Simulation summary

Crystal & Space group & Case & Functional & Remark & Calculated energy band gap [eV] \\
\hline
Fe2ScF9 & P-3m1 & - & HSE06 hybrid DFT & - & 5.71 \\
NpAsSe & P4/nmm, no. 129 & - & DFT (PBEsol) & - & 0.00 \\
Nb$_4$CSb$_2$P & P$\bar{3}$m1, no. 164 & lattice parameters set to Zr$_4$CSb$_2$P values & HSE06 hybrid DFT & - & 0.00 \\
Ba$_4$SrU$_3$O$_{12}$ & C2, no. 5 & - & HSE06 hybrid DFT & - & 1.93 \\
TiCu2Sn & P4/mmm & on the lattice of TiCu2Ge & OFR2 & - & 0.00 \\
CsRb3Cl8 & Cm & on the lattice of CsRb3Br8 & DSH & - & 5.47 \\
antifluorite K2Se & Fm-3m & on the r2SCAN+rVV10 structure & HSE06 with spin-orbit coupling & - & 2.96 \\
ScRu$_2$P$_2$ & I4/mmm, no. 139 & - & LDA (VWN) & - & 0.00 \\
PdF$_3$ & R$\bar{3}$c, no. 167 & +2.4% (10$\bar{1}$0) biaxial strain & DFT (PBEsol) & - & 0.00 \\
Ba7Ca8SnO16 & Pm & - & r2SCAN0 & - & 4.43 \\
Cu$_2$SnTe$_3$ & Imm2, no. 44 & at 2 GPa & r2SCAN+rVV10+SOC & - & 0.00 \\
CrB-type CaSi & Cmcm & -2% uniaxial strain along [100] & DFT-LDA & - & 0.00 \\
C$_7$H$_{15}$NaO$_7$Te & P2$_1$, no. 4 & - & HSE06 hybrid DFT & - & 4.42 \\
Ag2CdSnSe2S2 & C2 & - & HSE06 hybrid DFT & - & 1.19 \\
GaAlSe$_3$ & R32, no. 155 & - & DFT (PBEsol) & doubtful: the gap is so narrow that the bands may be crossed or inverted & 0.04 \\
Mg2CdHgTe4 & Pm & - & PBEsol+D3(BJ) & - & 0.89 \\